DFT results

Calculations on Ta3Sb on In2AsP(001) with r2SCAN with HSE06 band edges (remark: this method failed its lab check) yield an electron barrier of 0.04 eV and a hole barrier of 0.71 eV.
Calculations on a film of C2/m Ni3Sn4(001) on P42/nmc ZrO2(100) with r2SCAN+rVV10 with HSE06 band edges (remark: this method failed a lab check: a barrier's change between two metals on one substrate) yield an electron barrier of 1.75 eV and a hole barrier of 3.94 eV.
Calculations on a Zr2Rh contact on SiGe(001) with r2SCAN with HSE06 band edges (remark: this method failed its lab check) yield an electron barrier of 0.53 eV and a hole barrier of 0.50 eV.
Calculations on a RhBi contact on H-terminated diamond(111) with r2SCAN with HSE06 band edges (remark: this method failed its lab check) yield an electron barrier of 4.81 eV and a hole barrier of 0.49 eV.
Calculations on Cr(110) on YVO4(100) (zircon structure) with r2SCAN+rVV10 with HSE06 band edges yield an electron barrier of 0.44 eV.
Calculations on a film of P-3m1 PtSe2(0001) on C2/c Ba2ZnO3(001) with r2SCAN+rVV10 with HSE06 band edges (remark: this method failed a lab check: a barrier's change between two metals on one substrate) yield an electron barrier of 2.87 eV and a hole barrier of 1.60 eV.
With r2SCAN+rVV10 with HSE06 band edges, we obtain for a film of P4/mmm TiAl(110) on Pm-3m K3OI(100) (remark: this method failed a lab check: a barrier's change between two metals on one substrate) an electron barrier of -0.168 eV and a hole barrier of 2.52 eV.
With r2SCAN+rVV10 with HSE06 band edges, we obtain for a film of I4/mcm CoSn2(101) on F-43m NbRuSb(110) (remark: this method failed a lab check: a barrier's change between two metals on one substrate) an electron barrier of 0.21 eV and a hole barrier of 0.79 eV.
Calculations on the Ta(111)/ML HfSe2 contact with r2SCAN+rVV10 with HSE06 band edges (remark: this method failed a lab check: a barrier's change between two contacts, against spectra) yield an electron barrier of 0.259 eV and a hole barrier of 0.877 eV.
Calculations on a Sc2Pt contact on 3C-SiC(110) with r2SCAN with HSE06 band edges (remark: this method failed its lab check) yield an electron barrier of 0.49 eV and a hole barrier of 1.73 eV.
Calculations on Cu(001) on Zr-ended SrZrO3(010) (orthorhombic perovskite structure) with r2SCAN+rVV10 with HSE06 band edges yield an electron barrier of 1.81 eV.
Calculations on ScSi on GaN(000-1) with r2SCAN with HSE06 band edges (remark: this method failed its lab check) yield an electron barrier of 0.72 eV and a hole barrier of 2.43 eV.